With DFT (r2SCAN), we obtain for AlAu₄O₂ [R3̄m, No. 166] a net magnetization of 0.0 Bohr magnetons per atom. With DFT (r2SCAN), we obtain for Ce3Cu4Ge4 [Immm] (remark: the magnetic order is undecided) a net magnetization of 0.0 Bohr magnetons per atom. With DFT (r2SCAN), we obtain for a sheet of VPtSe2Te2 a net magnetization of 0.2 Bohr magnetons per atom. Calculations on AsNi₅V [P4/mmm, No. 123] with DFT-PBEsol yield a net magnetization of 0.1 Bohr magnetons per atom. Calculations on Ag₃Br₂Cl₆Os [C2/m, No. 12] with r²SCAN+rVV10 yield a net magnetization of 0.0 Bohr magnetons per atom. With DFT (r2SCAN), we obtain for BaLaSi₂ [Cmcm, No. 63] a net magnetization of 0.0 Bohr magnetons per atom. Calculations on AuCrF₇ [P1, No. 1] with r²SCAN+U+rVV10 yield a net magnetization of 0.0 Bohr magnetons per atom. With OFR2, we obtain for AgCu₂Mn [R3̄m, No. 166] a net magnetization of 0.0 Bohr magnetons per atom. With r²SCAN+rVV10, we obtain for Te₁₂Ti₇ [P1̄, No. 2] a net magnetization of 0.0 Bohr magnetons per atom. Calculations on Zr2Ti2In [I4/mmm] with DFT (r2SCAN) yield a net magnetization of 0.0 Bohr magnetons per atom. With DFT (LDA), we obtain for TaGe2 [P6222] a net magnetization of 0.0 Bohr magnetons per atom. Calculations on C₂Re₂W [P6₃/mmc, No. 194] with DFT (r2SCAN) yield a net magnetization of 0.0 Bohr magnetons per atom. With r²SCAN+rVV10, we obtain for Cl₉Cs₃Cu₂Hg [P3̄m1, No. 164] a net magnetization of 0.0 Bohr magnetons per atom. With DFT (r2SCAN), we obtain for FeNi₅ [Amm2, No. 38] a net magnetization of 1.1 Bohr magnetons per atom. Calculations on Ba₄CoO₈Ta [Cmmm, No. 65] with r²SCAN+U yield a net magnetization of 0.0 Bohr magnetons per atom. With DFT (r2SCAN), we obtain for Sc2WN4 [R-3] a net magnetization of 0.0 Bohr magnetons per atom.